Ni2HfGeO6 (R3)
functional: HSE06 hybrid DFT
largest magnitude of the magnetisation integrated over one Ni-centred atomic sphere: 1.69 μB

Sc4V2O9 (P-3c1)
functional: HSE06 hybrid DFT
largest magnitude of the magnetisation integrated over one V-centred atomic sphere: 1.54 μB

C16H28CuN4O14 (P-1)
functional: HSE06 hybrid DFT
largest magnitude of the magnetisation integrated over one Cu-centred atomic sphere: 0.76 μB

monoclinic Ca2(O2)Br3 (C2/m)
functional: HSE06 hybrid DFT
largest magnitude of the magnetisation integrated over one O-centred atomic sphere: 0.33 μB

tetragonal Rb2CuMnBr6 (I4/mmm)
functional: HSE06 hybrid DFT
largest magnitude of the magnetisation integrated over one Mn-centred atomic sphere: 4.39 μB
largest magnitude of the magnetisation integrated over one Cu-centred atomic sphere: 0.48 μB

monoclinic C4H14CuK2N6O8 (P21/c)
functional: HSE06 hybrid DFT
largest magnitude of the magnetisation integrated over one Cu-centred atomic sphere: 0.71 μB

orthorhombic CsBaCoF6 (Imma)
functional: HSE06 hybrid DFT
largest magnitude of the magnetisation integrated over one Co-centred atomic sphere: 3.19 μB
largest magnitude of the magnetisation integrated over one F-centred atomic sphere: 0.12 μB

triclinic LiAg2PdBr6 (P1)
functional: HSE06 hybrid DFT
largest magnitude of the magnetisation integrated over one Pd-centred atomic sphere: 0.52 μB
largest magnitude of the magnetisation integrated over one Br-centred atomic sphere: 0.14 μB

tetragonal NaTl2TiF6 (I4/mmm)
functional: HSE06 hybrid DFT
largest magnitude of the magnetisation integrated over one Ti-centred atomic sphere: 0.71 μB

monoclinic KCe(SO4)2·H2O (P21/c)
functional: HSE06 hybrid DFT
largest magnitude of the magnetisation integrated over one Ce-centred atomic sphere: 0.95 μB

C4H8Cl2CuN2O4 (C2/c)
functional: HSE06 hybrid DFT
largest magnitude of the magnetisation integrated over one Cu-centred atomic sphere: 0.73 μB

tetragonal C10H6CuN4NiS4 (P42/mmc)
functional: HSE06 hybrid DFT
largest magnitude of the magnetisation integrated over one Cu-centred atomic sphere: 0.69 μB

tetragonal Sr2NiRuO6 (I4/m)
functional: HSE06 hybrid DFT
largest magnitude of the magnetisation integrated over one Ni-centred atomic sphere: 1.71 μB
largest magnitude of the magnetisation integrated over one Ru-centred atomic sphere: 1.11 μB
largest magnitude of the magnetisation integrated over one O-centred atomic sphere: 0.21 μB

orthorhombic Li3TiF8 (Cmcm)
functional: HSE06 hybrid DFT
largest magnitude of the magnetisation integrated over one F-centred atomic sphere: 0.48 μB

CoMnAlO4 (P4122)
functional: HSE06 hybrid DFT
largest magnitude of the magnetisation integrated over one Mn-centred atomic sphere: 3.98 μB

LiRa3IrO6 (C2/c)
functional: HSE06 hybrid DFT
largest magnitude of the magnetisation integrated over one Ir-centred atomic sphere: 0.89 μB
largest magnitude of the magnetisation integrated over one O-centred atomic sphere: 0.19 μB

trigonal Rb3LiMn2Br9 (P-3m1)
functional: HSE06 hybrid DFT
largest magnitude of the magnetisation integrated over one Mn-centred atomic sphere: 4.31 μB

rhombohedral Bi2NiMnO6 (bismuth nickel manganese oxide) (R3)
functional: HSE06 hybrid DFT
largest magnitude of the magnetisation integrated over one Mn-centred atomic sphere: 2.73 μB
largest magnitude of the magnetisation integrated over one Ni-centred atomic sphere: 1.68 μB

rhombohedral CuCo5O8 (R-3m)
functional: HSE06 hybrid DFT
largest magnitude of the magnetisation integrated over one Co-centred atomic sphere: 2.45 μB
largest magnitude of the magnetisation integrated over one Cu-centred atomic sphere: 1.06 μB
largest magnitude of the magnetisation integrated over one O-centred atomic sphere: 0.10 μB

rhombohedral Ag6SnF12 (R-3)
functional: HSE06 hybrid DFT
largest magnitude of the magnetisation integrated over one Ag-centred atomic sphere: 0.22 μB

BaMo(AsO4)2 (P-3)
functional: HSE06 hybrid DFT
largest magnitude of the magnetisation integrated over one Mo-centred atomic sphere: 1.13 μB

perovskite thallium nickelate
functional: HSE06 hybrid DFT
largest magnitude of the magnetisation integrated over one Ni-centred atomic sphere: 1.61 μB

monoclinic Co2P2O7·2H2O (P21/c)
functional: HSE06 hybrid DFT
largest magnitude of the magnetisation integrated over one Co-centred atomic sphere: 2.65 μB

Y3IrTe2 (Immm)
functional: HSE06 hybrid DFT
largest magnitude of the magnetisation integrated over one Y-centred atomic sphere: 0.15 μB

monoclinic Ca2Cu(PO4)2 (C2/m)
functional: HSE06 hybrid DFT
largest magnitude of the magnetisation integrated over one Cu-centred atomic sphere: 0.76 μB

tetragonal SrZn2MnF8 (I-4)
functional: HSE06 hybrid DFT
largest magnitude of the magnetisation integrated over one Mn-centred atomic sphere: 4.42 μB

monoclinic Ba5Co5O14 (C2)
functional: HSE06 hybrid DFT
largest magnitude of the magnetisation integrated over one Co-centred atomic sphere: 3.00 μB
largest magnitude of the magnetisation integrated over one O-centred atomic sphere: 0.52 μB

rhombohedral VMoF6 (R-3)
functional: HSE06 hybrid DFT
largest magnitude of the magnetisation integrated over one Mo-centred atomic sphere: 1.76 μB
largest magnitude of the magnetisation integrated over one V-centred atomic sphere: 1.58 μB

rhombohedral Tl2Nb6VCl18 (R-3)
functional: HSE06 hybrid DFT
largest magnitude of the magnetisation integrated over one V-centred atomic sphere: 2.56 μB

tetragonal Tl3Cu2MgF9 (P4/mmm)
functional: HSE06 hybrid DFT
largest magnitude of the magnetisation integrated over one Cu-centred atomic sphere: 0.87 μB

orthorhombic KLuFeO3 (Cmcm)
functional: HSE06 hybrid DFT
largest magnitude of the magnetisation integrated over one Fe-centred atomic sphere: 3.12 μB

Ba3Pt2ScO9 (P-3m1)
functional: HSE06 hybrid DFT
largest magnitude of the magnetisation integrated over one Pt-centred atomic sphere: 0.17 μB
largest magnitude of the magnetisation integrated over one O-centred atomic sphere: 0.11 μB